DFT results

tetragonal vanadium silicide (V7Si) [I4/mmm]
functional: r2SCAN meta-GGA
colour parameter L*: 75
redness (a*): 0.00
color parameter b*: -3
C* (CIELAB color): 3

orthorhombic lanthanum nickel platinum boride (LaNi2PtB) [Imma]
functional: r2SCAN meta-GGA
colour parameter L*: 78
redness (a*): 1
color parameter b*: 5
C* (CIELAB color): 5